Calculated properties

crystal  space group  functional  result
Mg₂ZrZn₃  P4/mmm  r2SCAN  EFG Vzz (Mg) -0.20 ×10²¹ V/m²; electric field gradient asymmetry η at the magnesium nucleus 0.00; magnitude of CQ(Mg) 0.949 MHz; highest NQR transition frequency for Mg 0.285 MHz; EFG Vzz (Zr) 3.63 ×10²¹ V/m²; electric field gradient asymmetry η at the zirconium nucleus 0.00
Na₂FeSn(PO₄)₃  C2  r2SCAN+U  EFG Vzz (Fe) 2.09 ×10²¹ V/m²; electric field gradient asymmetry η at the iron nucleus 0.20; EFG Vzz (Sn) 1.04 ×10²¹ V/m²; electric field gradient asymmetry η at the tin nucleus 0.79
LaRhZn  C2/m  r2SCAN  EFG Vzz (Zn) 3.75 ×10²¹ V/m²; electric field gradient asymmetry η at the zinc nucleus 0.03; magnitude of CQ(Zn) 11.1 MHz; highest NQR transition frequency for Zn 3.32 MHz
Ac₃I₂O₁₀  I4/mmm  r2SCAN  EFG Vzz (I) -36.1 ×10²¹ V/m²; electric field gradient asymmetry η at the iodine nucleus 0.00; magnitude of CQ(I) 601 MHz; highest NQR transition frequency for I 180 MHz